{"formula": "ZnC2O4", "sg": "P2_1/c, #14", "case": "V_O, 4e site (0.36, 0.71, 0.64)", "xc": "DD-RSH-CAM", "remark": "further charges may be stable", "transition level above valence band (+2/0) [eV]": 3.80, "transition level below conduction band (+2/0) [eV]": 3.98, "transition level above valence band (0/-1) [eV]": 5.94, "transition level below conduction band (0/-1) [eV]": 1.84, "transition level above valence band (-1/-2) [eV]": 6.38, "transition level below conduction band (-1/-2) [eV]": 1.40}